First-principles data

When Na2Sc(CO3)(PO4) (P21/m) is calculated with r2SCAN, the energy above hull is 20 meV/atom, the cohesive energy is 5.61 eV/atom and the density is 2.60 g/cm³. When Y3AlO (Pm-3m) is calculated with LDA, the density of states within about 0.4 eV of the Fermi level is 0.569 states/eV per atom.